Computed values

davemaoite (calcium metasilicate) (space group Pm-3m)
functional: MACE-MPA-0 (machine-learned potential)
energy of formation: -2.94 eV per atom
lab value: CaSiO3 (wollastonite, P-1): formation enthalpy = -3.3788 eV/atom (298 K)

TaNb3Ni2 (space group Fmm2)
functional: LDA
remark: doubtful: it includes the strain energy of another functional's geometry
energy of formation: -0.18 eV per atom

K3NaAg2SbBi (space group P1)
functional: MS-B86bl
remark: doubtful: it includes the strain energy of another functional's geometry
energy of formation: -0.34 eV per atom

ZrSc15Bi16S48 (space group R3)
functional: r²SCAN
energy of formation: -1.26 eV per atom